Simulation summary

When RbH2SBr (Pmma) is calculated with HSE06, the calculated smallest valence-to-conduction band separation at the same k-point is 5.33 eV. When Lu2SnSe4 (Fd-3m, cubic) is calculated with HSE06, the calculated smallest valence-to-conduction band separation at the same k-point is 1.77 eV. When SeBr2 (R-3, rhombohedral) is calculated with HSE06, the calculated smallest valence-to-conduction band separation at the same k-point is 2.61 eV. We ran HSE06 on CaCO2(SO4) (C2/c) and found that its calculated smallest valence-to-conduction band separation at the same k-point is 7.17 eV. When CsLiZnCl4 (I-4, tetragonal) is calculated with r2SCANh, the calculated smallest valence-to-conduction band separation at the same k-point is 6.40 eV, the D_calc is 2.57 g/cm3 and the energy relative to competing phases is 17 meV per atom. When CuPt-ordered InGaP2 (R3m) is calculated with r2SCAN, the calculated smallest valence-to-conduction band separation at the same k-point is 1.08 eV. In the lab, it shows a band gap of 1.85 eV (CuPt-ordered, 298 K, ordered alloy, smallest gap observed). When Sr2PdO3 (Immm, orthorhombic) is calculated with HSE06, the calculated smallest valence-to-conduction band separation at the same k-point is 2.29 eV. We ran HSE06 on MgZn2N2 (P-3m1, trigonal) and found that its calculated smallest valence-to-conduction band separation at the same k-point is 1.46 eV and its D_calc is 5.56 g/cm3.